Calculated properties

Crystal & Symmetry & System & Method & Result \\
\hline
Ge$_{2}$SiN$_{4}$ & I-42d, No. 122 & -2% strain applied along the [001] axis & r2SCAN & volume 11 Å³/atom \\
rhombohedral double perovskite Ba$_{2}$BiSbO$_{6}$ & - & vacant O site & r2SCAN with HSE06 band edges & emission width at 300 K (electron capture at charge +1) 0.57 eV \\
In2S3 & I41md & holes & r2SCAN with spin–orbit coupling & Seebeck coefficient at 900 K (doping 1e+18 per cm³) 766 μV/K; Seebeck coefficient at 900 K (doping 1e+19 per cm³) 568 μV/K; Seebeck coefficient at 900 K (doping 1e+20 per cm³) 370 μV/K; Seebeck coefficient at 900 K (doping 1e+21 per cm³) 177 μV/K \\
MgAl2S4 & Fd-3m & - & r2SCAN & formation energy -1.4 eV/atom \\
TlIn$_{7}$S$_{8}$ & R3m, No. 160 & - & r2SCAN+rVV10 with independent particles and HSE06's gap, where absorption reaches 1 per μm & photon energy at which absorption reaches 1 per μm 1.51 eV \\
Ca$_{2}$SiO$_{4}$(100) on a RbBr(100) substrate, fit 2 & - & - & r2SCAN+rVV10 with HSE06 band edges & valence offset (film less substrate) 0.0386 eV; conduction offset (film less substrate) 0.609 eV \\
MgPd$_{6}$Si$_{4}$ & P-6m2, No. 187 & - & r2SCAN & formation energy -0.6 eV/atom \\
η2-CuAl & C2/m & (31-3) surface & r2SCAN & work function 4.7 eV \\